Calculations on Ag$_{2}$GaBSe$_{4}$ (I$\bar{4}$) with r2SCAN+SOC yield a undoped Seebeck coefficient (900 K) of -540 μV/K.

Calculations on α-BaZn$_{2}$As$_{2}$ with HSE06+SOC yield a undoped Seebeck coefficient (a, 600 K) of 344 μV/K, a undoped Seebeck coefficient (a, 900 K) of 217 μV/K, a undoped Seebeck coefficient (b, 600 K) of -537 μV/K and a undoped Seebeck coefficient (b, 900 K) of -392 μV/K.

With r2SCAN+SOC, we obtain for β-AuSe (C2/m) (remark: The undoped crystal's own electrons and holes change the coefficient by 10 μV/K or more up to 10²⁰ per cm³ at 300 K, up to 10²⁰ at 600 K and up to 10²⁰ at 900 K, and the second set's often at heavier doping and lower temperature too. Those values, of which some even have their sign reversed, hang on the overlap, and on giving electrons and holes the same relaxation time. r2SCAN can close a real gap. HSE06 gives these bands a gap of 0.15 eV) a undoped Seebeck coefficient (best conducting, 300 K) of -36 μV/K, a undoped Seebeck coefficient (best conducting, 600 K) of -41 μV/K, a undoped Seebeck coefficient (best conducting, 900 K) of -40 μV/K, a undoped Seebeck coefficient (second, 300 K) of -40 μV/K, a undoped Seebeck coefficient (second, 600 K) of -47 μV/K and a undoped Seebeck coefficient (second, 900 K) of -47 μV/K.

Calculations on C$_{16}$H$_{8}$Cl$_{2}$Cu$_{2}$N$_{4}$O$_{2}$ (P$\bar{1}$) with HSE06+SOC (remark: The electrons are so heavy that they may hop rather than move in bands, which the calculation assumes) yield a undoped Seebeck coefficient (600 K) of 357 μV/K and a undoped Seebeck coefficient (900 K) of 350 μV/K.

With r2SCAN+SOC, we obtain for Pd$_{5}$GaAs (P4/mmm) (remark: The undoped crystal's own electrons and holes change the coefficient by 10 μV/K or more up to 10²⁰ per cm³ at 300 K, up to 10²¹ at 600 K and up to 10²¹ at 900 K, and the second set's often at heavier doping and lower temperature too. Those values hang on the overlap, and on giving electrons and holes the same relaxation time. r2SCAN can close a real gap) a undoped Seebeck coefficient (300 K) of 3 μV/K, a undoped Seebeck coefficient (600 K) of 6 μV/K and a undoped Seebeck coefficient (900 K) of 9 μV/K.

Calculations on YCuOSe (P4/nmm) with r2SCAN+SOC yield a undoped Seebeck coefficient (a, 900 K) of -536 μV/K and a undoped Seebeck coefficient (c, 900 K) of -868 μV/K.

With HSE06+SOC, we obtain for InGaTe$_{3}$ (Cc) a undoped Seebeck coefficient (600 K) of -121 μV/K and a undoped Seebeck coefficient (900 K) of -156 μV/K.

Calculations on NaMgAs (P4/nmm) with r2SCAN+SOC yield a undoped Seebeck coefficient (a, 900 K) of -569 μV/K and a undoped Seebeck coefficient (c, 900 K) of -832 μV/K.

Calculations on SrCa2BN3 (P4/mmm) with r2SCAN+SOC (remark: The undoped crystal's own electrons and holes change the coefficient by 10 μV/K or more up to 10¹⁹ per cm³ at 600 K and up to 10¹⁹ at 900 K, and the second set's often at heavier doping and lower temperature too. Those values, of which some even have their sign reversed, hang on the gap, and on giving electrons and holes the same relaxation time. r2SCAN usually makes a gap too narrow. HSE06 gives these bands a gap of 0.87 eV) yield a undoped Seebeck coefficient (300 K) of -244 μV/K, a undoped Seebeck coefficient (600 K) of -118 μV/K and a undoped Seebeck coefficient (900 K) of -76 μV/K.

Calculations on ordered Mg$_{0.2}$Hg$_{0.4}$Cd$_{0.4}$Te (I$\bar{4}$m2) with HSE06+SOC yield a undoped Seebeck coefficient (600 K) of -499 μV/K and a undoped Seebeck coefficient (900 K) of -332 μV/K.

Calculations on 2H-WTe$_{2}$ with r2SCAN+SOC (remark: The undoped crystal's own electrons and holes change the coefficient by 10 μV/K or more up to 10¹⁹ per cm³ at 900 K, and the second set's often at heavier doping and lower temperature too. Those values hang on the gap, and on giving electrons and holes the same relaxation time. r2SCAN usually makes a gap too narrow. HSE06 gives these bands a gap of 0.98 eV) yield a undoped Seebeck coefficient (a, 600 K) of -39 μV/K, a undoped Seebeck coefficient (a, 900 K) of -77 μV/K, a undoped Seebeck coefficient (c, 600 K) of -574 μV/K and a undoped Seebeck coefficient (c, 900 K) of -361 μV/K.

With HSE06+SOC, we obtain for In$_{2}$Te$_{2}$S (I4$_{1}$md) a undoped Seebeck coefficient (900 K) of 164 μV/K.

With r2SCAN+SOC, we obtain for Bi2MgSe4 (R-3m) (remark: The undoped crystal's own electrons and holes change the coefficient by 10 μV/K or more up to 10¹⁸ per cm³ at 600 K and up to 10¹⁹ at 900 K, and the second set's often at heavier doping and lower temperature too. Those values, of which some even have their sign reversed, hang on the gap, and on giving electrons and holes the same relaxation time. r2SCAN usually makes a gap too narrow. HSE06 gives these bands a gap of 0.51 eV) a undoped Seebeck coefficient (300 K) of -264 μV/K, a undoped Seebeck coefficient (600 K) of -155 μV/K and a undoped Seebeck coefficient (900 K) of -111 μV/K.

Calculations on MgTiN2 (Pnma) with HSE06+SOC yield a undoped Seebeck coefficient (a, 900 K) of 184 μV/K, a undoped Seebeck coefficient (b, 900 K) of 241 μV/K and a undoped Seebeck coefficient (c, 900 K) of 560 μV/K.

Calculations on ordered SnSe$_{0.25}$S$_{0.75}$ (Pm) with r2SCAN+SOC (remark: The undoped crystal's own electrons and holes change the coefficient by 10 μV/K or more up to 10¹⁸ per cm³ at 900 K, and the second set's often at heavier doping and lower temperature too. Those values hang on the gap, and on giving electrons and holes the same relaxation time. r2SCAN usually makes a gap too narrow. HSE06 gives these bands a gap of 0.99 eV) yield a undoped Seebeck coefficient (best conducting, 900 K) of 52 μV/K, a undoped Seebeck coefficient (second, 600 K) of -368 μV/K, a undoped Seebeck coefficient (second, 900 K) of -272 μV/K, a undoped Seebeck coefficient (third, 600 K) of -881 μV/K and a undoped Seebeck coefficient (third, 900 K) of -676 μV/K.

With r2SCAN+SOC, we obtain for SeS (C2) a undoped Seebeck coefficient (best conducting, 900 K) of -641 μV/K, a undoped Seebeck coefficient (second, 900 K) of 291 μV/K and a undoped Seebeck coefficient (third, 900 K) of -487 μV/K.